Simulation summary

Q: What does LDA give for MgCd2Zn2O5 [C2221] (remark: doubtful: it includes the strain energy of another functional's geometry)?
A: The energy relative to the I-4m2 ordering is -3.009 meV per atom.